At the r2SCAN, with independent particles level, CaRe4Si2 in Cmmm shows a k (film, λ = 193 nm) of 2.41, a n$_{film}$(193 nm) of 1.72 and a thickness for OD 3 at 193 nm of 44 nm.